First-principles data

α-BiNbO<sub>4</sub> by DFT (r2SCAN) => electron density of states mass 3.2 m_e, effective density of conduction states at 300 K 1.4e+20 per cm³, distance to the next conduction band 0.00 eV, hole mass 3.5 m_e, hole density of states mass 4.1 m_e, effective density of valence states at 300 K 2.1e+20 per cm³
monoclinic Bi<sub>4</sub>Ti<sub>3</sub>O<sub>12</sub> by DFT (r2SCAN) => highest polar longitudinal frequency 864 cm-1